Calculated properties

HSE06 with spin–orbit coupling predicts that ordered CuGaTe<sub>1.5</sub>Se<sub>0.5</sub> in C2 has an intrinsic electrical conductivity in the most conductive direction divided by the relaxation time at 600 K of 3.2e-05 ×10¹⁸ per Ω m s, an intrinsic electrical conductivity in the most conductive direction divided by the relaxation time at 900 K of 0.0032 ×10¹⁸ per Ω m s, a σ/τ (no doping, second principal direction, T = 600 K) of 2.9e-05 ×10¹⁸ per Ω m s, a σ/τ (no doping, second principal direction, T = 900 K) of 0.0029 ×10¹⁸ per Ω m s, an undoped electrical conductivity over relaxation time along the third principal axis at 600 K of 2.6e-05 ×10¹⁸ per Ω m s and an undoped electrical conductivity over relaxation time along the third principal axis at 900 K of 0.0024 ×10¹⁸ per Ω m s.
r2SCAN with spin–orbit coupling predicts that ZnAgAsO<sub>4</sub> in I-4 has an undoped electrical conductivity over relaxation time along the a axis at 900 K of 0.0020 ×10¹⁸ per Ω m s and a σ<sub>cc</sub>/τ at zero doping and T = 900 K of 0.0016 ×10¹⁸ per Ω m s.
r2SCAN with spin–orbit coupling gives Sr<sub>2</sub>Sb<sub>2</sub>O<sub>2</sub>S<sub>3</sub> in C2/m an intrinsic electrical conductivity in the most conductive direction divided by the relaxation time at 600 K of 4.1e-05 ×10¹⁸ per Ω m s, an intrinsic electrical conductivity in the most conductive direction divided by the relaxation time at 900 K of 0.0054 ×10¹⁸ per Ω m s, a σ/τ (no doping, second principal direction, T = 600 K) of 2.8e-05 ×10¹⁸ per Ω m s, a σ/τ (no doping, second principal direction, T = 900 K) of 0.0036 ×10¹⁸ per Ω m s, an undoped electrical conductivity over relaxation time along the third principal axis at 600 K of 3e-06 ×10¹⁸ per Ω m s and an undoped electrical conductivity over relaxation time along the third principal axis at 900 K of 0.00036 ×10¹⁸ per Ω m s.
HSE06 with spin–orbit coupling predicts that wurtzite CdSe in P63mc has a relaxation-time-normalized electrical conductivity of the undoped crystal at 900 K of 0.00060 ×10¹⁸ per Ω m s.
r2SCAN with spin–orbit coupling gives In<sub>3</sub>Hg<sub>2</sub>Ag<sub>3</sub>Te<sub>8</sub> in P-4 (remark: The undoped crystal's own electrons and holes change the coefficient by 10 μV/K or more up to 10¹⁸ per cm³ at 300 K, up to 10¹⁹ at 600 K and up to 10¹⁹ at 900 K, and the second set's often at heavier doping and lower temperature too. Those values, of which some even have their sign reversed, hang on the gap, and on giving electrons and holes the same relaxation time. r2SCAN usually makes a gap too narrow. HSE06 gives these bands a gap of 0.48 eV) an undoped electrical conductivity over relaxation time along the a axis at room temperature of 0.096 ×10¹⁸ per Ω m s, an undoped electrical conductivity over relaxation time along the a axis at 600 K of 0.56 ×10¹⁸ per Ω m s, an undoped electrical conductivity over relaxation time along the a axis at 900 K of 1.3 ×10¹⁸ per Ω m s, a σ<sub>cc</sub>/τ at zero doping and T = 600 K of 0.60 ×10¹⁸ per Ω m s and a σ<sub>cc</sub>/τ at zero doping and T = 900 K of 1.4 ×10¹⁸ per Ω m s.
HSE06 with spin–orbit coupling predicts that ZrPbTl<sub>2</sub>Se<sub>4</sub> in C2/c has an intrinsic electrical conductivity in the most conductive direction divided by the relaxation time at 600 K of 0.0012 ×10¹⁸ per Ω m s, an intrinsic electrical conductivity in the most conductive direction divided by the relaxation time at 900 K of 0.032 ×10¹⁸ per Ω m s, a σ/τ (no doping, second principal direction, T = 600 K) of 0.00072 ×10¹⁸ per Ω m s, a σ/τ (no doping, second principal direction, T = 900 K) of 0.018 ×10¹⁸ per Ω m s, an undoped electrical conductivity over relaxation time along the third principal axis at 600 K of 0.00068 ×10¹⁸ per Ω m s and an undoped electrical conductivity over relaxation time along the third principal axis at 900 K of 0.018 ×10¹⁸ per Ω m s.
r2SCAN with spin–orbit coupling gives ordered CuIn<sub>0.5</sub>Al<sub>0.5</sub>Se<sub>1.5</sub>S<sub>0.5</sub> in P1 (remark: The undoped crystal's own electrons and holes change the coefficient by 10 μV/K or more up to 10¹⁹ per cm³ at 900 K, and the second set's often at heavier doping and lower temperature too. Those values hang on the gap, and on giving electrons and holes the same relaxation time. r2SCAN usually makes a gap too narrow. HSE06 gives these bands a gap of 1.55 eV) an intrinsic electrical conductivity in the most conductive direction divided by the relaxation time at 600 K of 0.0029 ×10¹⁸ per Ω m s, an intrinsic electrical conductivity in the most conductive direction divided by the relaxation time at 900 K of 0.072 ×10¹⁸ per Ω m s, a σ/τ (no doping, second principal direction, T = 600 K) of 0.0027 ×10¹⁸ per Ω m s, a σ/τ (no doping, second principal direction, T = 900 K) of 0.069 ×10¹⁸ per Ω m s, an undoped electrical conductivity over relaxation time along the third principal axis at 600 K of 0.0024 ×10¹⁸ per Ω m s and an undoped electrical conductivity over relaxation time along the third principal axis at 900 K of 0.062 ×10¹⁸ per Ω m s.
r2SCAN with spin–orbit coupling predicts that Tl<sub>4</sub>O<sub>3</sub> in P2<sub>1</sub>/m (remark: The undoped crystal's own electrons and holes change the coefficient by 10 μV/K or more up to 10¹⁸ per cm³ at 900 K, and the second set's often at heavier doping and lower temperature too. Those values hang on the gap, and on giving electrons and holes the same relaxation time. r2SCAN usually makes a gap too narrow. HSE06 gives these bands a gap of 1.19 eV) has an intrinsic electrical conductivity in the most conductive direction divided by the relaxation time at 600 K of 0.0015 ×10¹⁸ per Ω m s, an intrinsic electrical conductivity in the most conductive direction divided by the relaxation time at 900 K of 0.050 ×10¹⁸ per Ω m s, a σ/τ (no doping, second principal direction, T = 600 K) of 0.0011 ×10¹⁸ per Ω m s, a σ/τ (no doping, second principal direction, T = 900 K) of 0.038 ×10¹⁸ per Ω m s, an undoped electrical conductivity over relaxation time along the third principal axis at 600 K of 0.0010 ×10¹⁸ per Ω m s and an undoped electrical conductivity over relaxation time along the third principal axis at 900 K of 0.036 ×10¹⁸ per Ω m s.
r2SCAN with spin–orbit coupling gives Zr2TiSe6 in C2/m (remark: The undoped crystal's own electrons and holes change the coefficient by 10 μV/K or more up to 10¹⁹ per cm³ at 300 K, up to 10²⁰ at 600 K and up to 10²⁰ at 900 K, and the second set's often at heavier doping and lower temperature too. Those values hang on the gap, and on giving electrons and holes the same relaxation time. r2SCAN usually makes a gap too narrow. HSE06 gives these bands a gap of 0.47 eV) an intrinsic electrical conductivity in the most conductive direction divided by the relaxation time at room temperature of 0.50 ×10¹⁸ per Ω m s, an intrinsic electrical conductivity in the most conductive direction divided by the relaxation time at 600 K of 4.1 ×10¹⁸ per Ω m s, an intrinsic electrical conductivity in the most conductive direction divided by the relaxation time at 900 K of 10 ×10¹⁸ per Ω m s, a σ/τ (no doping, second principal direction, T = 300 K) of 0.41 ×10¹⁸ per Ω m s, a σ/τ (no doping, second principal direction, T = 600 K) of 3.2 ×10¹⁸ per Ω m s and a σ/τ (no doping, second principal direction, T = 900 K) of 8.0 ×10¹⁸ per Ω m s.
r2SCAN with spin–orbit coupling predicts that Ag<sub>4</sub>CaF<sub>6</sub> in P1 (remark: The undoped crystal's own electrons and holes change the coefficient by 10 μV/K or more up to 10¹⁸ per cm³ at 600 K and up to 10¹⁹ at 900 K, and the second set's often at heavier doping and lower temperature too. Those values, of which some even have their sign reversed, hang on the gap, and on giving electrons and holes the same relaxation time. r2SCAN usually makes a gap too narrow. HSE06 gives these bands a gap of 2.35 eV; The holes are so heavy that they may hop rather than move in bands, which the calculation assumes) has a relaxation-time-normalized electrical conductivity of the undoped crystal at 600 K of 0.00070 ×10¹⁸ per Ω m s and a relaxation-time-normalized electrical conductivity of the undoped crystal at 900 K of 0.034 ×10¹⁸ per Ω m s.
r2SCAN with spin–orbit coupling predicts that HgAg<sub>2</sub>GeTe<sub>2</sub>S<sub>2</sub> in C2 (remark: The undoped crystal's own electrons and holes change the coefficient by 10 μV/K or more up to 10¹⁹ per cm³ at 600 K and up to 10²⁰ at 900 K, and the second set's often at heavier doping and lower temperature too. Those values, of which some even have their sign reversed, hang on the gap, and on giving electrons and holes the same relaxation time. r2SCAN usually makes a gap too narrow. HSE06 gives these bands a gap of 0.75 eV) has a relaxation-time-normalized electrical conductivity of the undoped crystal at room temperature of 0.0019 ×10¹⁸ per Ω m s, a relaxation-time-normalized electrical conductivity of the undoped crystal at 600 K of 0.14 ×10¹⁸ per Ω m s and a relaxation-time-normalized electrical conductivity of the undoped crystal at 900 K of 0.79 ×10¹⁸ per Ω m s.
r2SCAN with spin–orbit coupling predicts that Sn2SeS3 in Cm (remark: The undoped crystal's own electrons and holes change the coefficient by 10 μV/K or more up to 10¹⁸ per cm³ at 900 K, and the second set's often at heavier doping and lower temperature too. Those values hang on the gap, and on giving electrons and holes the same relaxation time. r2SCAN usually makes a gap too narrow. HSE06 gives these bands a gap of 1.79 eV) has an intrinsic electrical conductivity in the most conductive direction divided by the relaxation time at 900 K of 0.0074 ×10¹⁸ per Ω m s, a σ/τ (no doping, second principal direction, T = 900 K) of 0.0053 ×10¹⁸ per Ω m s and an undoped electrical conductivity over relaxation time along the third principal axis at 900 K of 0.0019 ×10¹⁸ per Ω m s.
r2SCAN with spin–orbit coupling gives RuPS in P2<sub>1</sub>/c (remark: The undoped crystal's own electrons and holes change the coefficient by 10 μV/K or more up to 10¹⁸ per cm³ at 600 K and up to 10¹⁹ at 900 K, and the second set's often at heavier doping and lower temperature too. Those values hang on the gap, and on giving electrons and holes the same relaxation time. r2SCAN usually makes a gap too narrow. HSE06 gives these bands a gap of 1.23 eV) a relaxation-time-normalized electrical conductivity of the undoped crystal at 600 K of 0.012 ×10¹⁸ per Ω m s and a relaxation-time-normalized electrical conductivity of the undoped crystal at 900 K of 0.21 ×10¹⁸ per Ω m s.
r2SCAN with spin–orbit coupling gives As2Te5 in C2/m (remark: The undoped crystal's own electrons and holes change the coefficient by 10 μV/K or more up to 10²⁰ per cm³ at 300 K, up to 10²⁰ at 600 K and up to 10²¹ at 900 K, and the second set's often at heavier doping and lower temperature too. Those values, of which some even have their sign reversed, hang on the overlap, and on giving electrons and holes the same relaxation time. r2SCAN can close a real gap. HSE06 gives these bands no gap) a relaxation-time-normalized electrical conductivity of the undoped crystal at room temperature of 6.7 ×10¹⁸ per Ω m s, a relaxation-time-normalized electrical conductivity of the undoped crystal at 600 K of 10 ×10¹⁸ per Ω m s and a relaxation-time-normalized electrical conductivity of the undoped crystal at 900 K of 16 ×10¹⁸ per Ω m s.
r2SCAN with spin–orbit coupling predicts that CuBO<sub>2</sub> in I-42d (remark: The undoped crystal's own electrons and holes change the coefficient by 10 μV/K or more up to 10¹⁹ per cm³ at 900 K, and the second set's often at heavier doping and lower temperature too. Those values, of which some even have their sign reversed, hang on the gap, and on giving electrons and holes the same relaxation time. r2SCAN usually makes a gap too narrow. HSE06 gives these bands a gap of 2.85 eV; The holes are so heavy that they may hop rather than move in bands, which the calculation assumes) has an undoped electrical conductivity over relaxation time along the a axis at 900 K of 0.035 ×10¹⁸ per Ω m s and a σ<sub>cc</sub>/τ at zero doping and T = 900 K of 0.028 ×10¹⁸ per Ω m s.
r2SCAN with spin–orbit coupling predicts that BaMgAs2 in Fmm2 (remark: The undoped crystal's own electrons and holes change the coefficient by 10 μV/K or more up to 10²⁰ per cm³ at 300 K, up to 10²¹ at 600 K and up to 10²¹ at 900 K, and the second set's often at heavier doping and lower temperature too. Those values, of which some even have their sign reversed, hang on the gap, and on giving electrons and holes the same relaxation time. r2SCAN usually makes a gap too narrow. HSE06 gives these bands a gap of 0.12 eV) has an undoped electrical conductivity over relaxation time along the a axis at room temperature of 2.2 ×10¹⁸ per Ω m s, an undoped electrical conductivity over relaxation time along the a axis at 600 K of 4.0 ×10¹⁸ per Ω m s, an undoped electrical conductivity over relaxation time along the a axis at 900 K of 5.9 ×10¹⁸ per Ω m s, an undoped electrical conductivity over relaxation time along the b axis at room temperature of 0.10 ×10¹⁸ per Ω m s, an undoped electrical conductivity over relaxation time along the b axis at 600 K of 0.11 ×10¹⁸ per Ω m s and an undoped electrical conductivity over relaxation time along the b axis at 900 K of 0.14 ×10¹⁸ per Ω m s.
r2SCAN with spin–orbit coupling predicts that ScCuTe<sub>2</sub> in C2/m (remark: The undoped crystal's own electrons and holes change the coefficient by 10 μV/K or more up to 10¹⁸ per cm³ at 300 K, up to 10¹⁹ at 600 K and up to 10²⁰ at 900 K, and the second set's often at heavier doping and lower temperature too. Those values hang on the gap, and on giving electrons and holes the same relaxation time. r2SCAN usually makes a gap too narrow. HSE06 gives these bands a gap of 0.48 eV) has an undoped electrical conductivity over relaxation time along the third principal axis at room temperature of 0.17 ×10¹⁸ per Ω m s, an undoped electrical conductivity over relaxation time along the third principal axis at 600 K of 1.6 ×10¹⁸ per Ω m s and an undoped electrical conductivity over relaxation time along the third principal axis at 900 K of 4.0 ×10¹⁸ per Ω m s.
HSE06 with spin–orbit coupling predicts that RhAsS in Pca21 has a relaxation-time-normalized electrical conductivity of the undoped crystal at 900 K of 0.00022 ×10¹⁸ per Ω m s.